Task: estimate the r²SCAN, harmonic, at constant volume result for the La-Ni-Al compound LaNi<sub>2</sub>Al<sub>3</sub> (P6/mmm, #191) (element: Ni).
Answer: harmonic heat capacity C<sub>V</sub> at 298 K (r2SCAN) 137.4 J/(mol K)

Task: estimate the r2SCAN meta-GGA result for Os<sub>2</sub>Lu<sub>2</sub>Si<sub>2</sub>C (C2/m, #12).
Answer: energy above the ground-state hull 0.0 meV/atom, atomization energy per atom 6.74 eV atom⁻¹, electronic density of states at the Fermi level N(E<sub>F</sub>) 0.27 per eV per atom, Sommerfeld parameter γ from the bare DOS at E<sub>F</sub> 4.34 mJ/(mol K²), density ρ 11.75 g cm⁻³ and spin-orbit-corrected formation energy per atom -0.753 eV atom⁻¹

Task: estimate the r2SCAN meta-GGA result for the Ca-Ni-Ga compound CaNi<sub>5</sub>Ga<sub>2</sub> (Immm, #71).
Answer: energy above the ground-state hull 122 meV/atom, atomization energy per atom 4.11 eV atom⁻¹, electronic density of states at the Fermi level N(E<sub>F</sub>) 0.41 per eV per atom, Sommerfeld parameter γ from the bare DOS at E<sub>F</sub> 7.84 mJ/(mol K²) and density ρ 7.02 g cm⁻³

Task: estimate the PBEsol+DMFT result for V<sub>2</sub>W<sub>2</sub>CN<sub>3</sub> (Cmmm, #65).
Answer: Sommerfeld parameter γ 21.032 mJ/(mol K²)

Q: What does PBEsol+DMFT give for Al<sub>3</sub>Ni<sub>2</sub>CoZr<sub>2</sub>Hf (Amm2, #38) (-1% biaxial strain in the (001) plane)?
A: The Sommerfeld parameter γ is 17.163 mJ/(mol K²).

Q: What does r²SCAN+rVV10 give for Ba2P2S6 (P21/c)?
A: The C<sub>V</sub> at 50 K is 69 J/(mol K), the C<sub>V</sub> at 100 K is 132 J/(mol K), the C<sub>V</sub> at 200 K is 190 J/(mol K), the C<sub>V</sub> at 298 K is 215 J/(mol K), the C<sub>V</sub> at 600 K is 239 J/(mol K) and the C<sub>V</sub> at 1000 K is 246 J/(mol K).

Q: What does PBEsol+DMFT give for V2Sn (I4/mmm) (+2% biaxial strain in the (100) plane)?
A: The Sommerfeld parameter γ is 6.006 mJ/(mol K²).

Task: estimate the r2SCAN meta-GGA result for the Mg-Au-Ga compound Mg<sub>2</sub>Au<sub>5</sub>Ga (I4/mmm, #139).
Answer: energy above the ground-state hull 64 meV/atom, atomization energy per atom 3.28 eV atom⁻¹, electronic density of states at the Fermi level N(E<sub>F</sub>) 0.26 per eV per atom, Sommerfeld parameter γ from the bare DOS at E<sub>F</sub> 4.96 mJ/(mol K²), density ρ 13.31 g cm⁻³ and spin-orbit-corrected formation energy per atom -0.369 eV atom⁻¹

Q: What does r2SCAN meta-GGA give for Fe<sub>7</sub>CoN<sub>2</sub> (iron cobalt nitride) (Fm-3m, #225)?
A: The energy above the ground-state hull is 74 meV/atom, the atomization energy per atom is 4.74 eV atom⁻¹, the electronic density of states at the Fermi level N(E<sub>F</sub>) is 0.69 per eV per atom, the Sommerfeld parameter γ from the bare DOS at E<sub>F</sub> is 16.3 mJ/(mol K²) and the density ρ is 7.33 g cm⁻³.

Q: What does r2SCAN meta-GGA give for HfCu2Au2 (R-3m)?
A: The energy above the ground-state hull is 81 meV/atom, the atomization energy per atom is 4.49 eV atom⁻¹, the electronic density of states at the Fermi level N(E<sub>F</sub>) is 0.45 per eV per atom, the Sommerfeld parameter γ from the bare DOS at E<sub>F</sub> is 5.35 mJ/(mol K²), the density ρ is 15.01 g cm⁻³ and the spin-orbit-corrected formation energy per atom is -0.314 eV atom⁻¹.

Task: estimate the r2SCAN meta-GGA result for the V-Al compound V<sub>7</sub>Al (Cmmm, #65).
Answer: energy above the ground-state hull 43 meV/atom, atomization energy per atom 4.63 eV atom⁻¹, electronic density of states at the Fermi level N(E<sub>F</sub>) 1.16 per eV per atom, Sommerfeld parameter γ from the bare DOS at E<sub>F</sub> 21.84 mJ/(mol K²) and density ρ 5.89 g cm⁻³

Q: What does r²SCAN+rVV10 give for Ca2IrSb2 (C2/m)?
A: The energy above the ground-state hull is 67 meV/atom, the atomization energy per atom is 4.38 eV atom⁻¹, the electronic density of states at the Fermi level N(E<sub>F</sub>) is 0.45 per eV per atom, the Sommerfeld parameter γ from the bare DOS at E<sub>F</sub> is 5.35 mJ/(mol K²), the density ρ is 6.91 g cm⁻³ and the spin-orbit-corrected formation energy per atom is -0.852 eV atom⁻¹.

Q: What does PBEsol+DMFT give for V<sub>2</sub>Zr<sub>3</sub>C<sub>3</sub>N<sub>2</sub> (I4/mmm, #139)?
A: The Sommerfeld parameter γ is 16.14 mJ/(mol K²).

Q: What does r2SCAN meta-GGA give for TaMo3B2C2 (Amm2)?
A: The energy above the ground-state hull is 34 meV/atom, the atomization energy per atom is 7.02 eV atom⁻¹, the electronic density of states at the Fermi level N(E<sub>F</sub>) is 0.25 per eV per atom, the Sommerfeld parameter γ from the bare DOS at E<sub>F</sub> is 4.72 mJ/(mol K²), the density ρ is 10.15 g cm⁻³ and the spin-orbit-corrected formation energy per atom is -0.462 eV atom⁻¹.

Task: estimate the r2SCAN meta-GGA result for the Ir-Be compound IrBe<sub>2</sub> (Cmcm, #63).
Answer: energy above the ground-state hull 0.0 meV/atom, atomization energy per atom 5.52 eV atom⁻¹, electronic density of states at the Fermi level N(E<sub>F</sub>) 0.18 per eV per atom, Sommerfeld parameter γ from the bare DOS at E<sub>F</sub> 1.29 mJ/(mol K²), density ρ 11.58 g cm⁻³ and spin-orbit-corrected formation energy per atom -0.599 eV atom⁻¹

Task: estimate the GGA-PBEsol result for GaB<sub>4</sub>P<sub>4</sub>Sb (I-4, #82).
Answer: lowest ω<sub>opt</sub>(Γ) (< 0 if imaginary) 164.9 cm-1, one-third of the trace of the high-frequency dielectric tensor 11.17, linear CTE α<sub>avg</sub> (300 K) 3.712 ×10⁻⁶ K⁻¹, average Grüneisen parameter at 300 K 0.736, isobaric heat capacity at 300 K 173.2 J/(mol K) and standard entropy at 298.15 K 152.6 J/(mol K)

Q: What does GGA-PBEsol give for Ga<sub>2</sub>S<sub>2</sub>Te (I4<sub>1</sub>md, #109)?
A: The lowest ω<sub>opt</sub>(Γ) (< 0 if imaginary) is 47.19 cm-1, the linear CTE α<sub>avg</sub> (300 K) is 9.318 ×10⁻⁶ K⁻¹, the average Grüneisen parameter at 300 K is 0.515, the isobaric heat capacity at 300 K is 114.55 J/(mol K) and the standard entropy at 298.15 K is 171.20 J/(mol K).

Q: What does r2SCAN meta-GGA give for amorphous Zr50N40Ir10 (remark: a learned potential made the glass)?
A: The density of states N(E<sub>F</sub>) is 0.37 per eV per atom and the bare Sommerfeld coefficient is 1.05 ×10⁻⁴ k_B/K per atom.

Task: estimate the GGA-PBEsol result for NbNi (P4/mmm).
Answer: lowest ω<sub>opt</sub>(Γ) (< 0 if imaginary) 186.4 cm-1, linear CTE α<sub>avg</sub> (300 K) 9.129 ×10⁻⁶ K⁻¹, average Grüneisen parameter at 300 K 1.984, isobaric heat capacity at 300 K 48.96 J/(mol K) and standard entropy at 298.15 K 64.64 J/(mol K)

Task: estimate the r²SCAN, quasi-harmonic to first order, at constant pressure, with the electrons' part, if any result for schiavinatoite (NbBO<sub>4</sub>).
Answer: C<sub>p</sub>(300 K) from r2SCAN 90.0 J/(mol K)

Q: What does r2SCAN meta-GGA give for the Cu-Au-Ga compound Cu<sub>4</sub>Au<sub>3</sub>Ga<sub>2</sub> (C2/m, #12)?
A: The energy above the ground-state hull is 55 meV/atom, the atomization energy per atom is 3.57 eV atom⁻¹, the electronic density of states at the Fermi level N(E<sub>F</sub>) is 0.26 per eV per atom, the Sommerfeld parameter γ from the bare DOS at E<sub>F</sub> is 5.58 mJ/(mol K²), the density ρ is 12.68 g cm⁻³ and the spin-orbit-corrected formation energy per atom is -0.073 eV atom⁻¹.

Task: estimate the r2SCAN meta-GGA result for Pt<sub>6</sub>LaGe<sub>3</sub>Si (P-6m2, #187).
Answer: energy above the ground-state hull 67 meV/atom, atomization energy per atom 5.69 eV atom⁻¹, electronic density of states at the Fermi level N(E<sub>F</sub>) 0.24 per eV per atom, Sommerfeld parameter γ from the bare DOS at E<sub>F</sub> 6.3 mJ/(mol K²), density ρ 14.1 g cm⁻³ and spin-orbit-corrected formation energy per atom -0.713 eV atom⁻¹

Task: estimate the PBEsol+DMFT result for the Au-In-Pd compound Au<sub>4</sub>InPd<sub>7</sub> (P-43m, #215).
Answer: Sommerfeld parameter γ 13.25 mJ/(mol K²)

Q: What does r2SCAN meta-GGA give for Y<sub>2</sub>C (yttrium carbide) (Cmcm, #63)?
A: The energy above the ground-state hull is 84 meV/atom, the atomization energy per atom is 5.62 eV atom⁻¹, the electronic density of states at the Fermi level N(E<sub>F</sub>) is 0.42 per eV per atom, the Sommerfeld parameter γ from the bare DOS at E<sub>F</sub> is 2.97 mJ/(mol K²) and the density ρ is 4.45 g cm⁻³.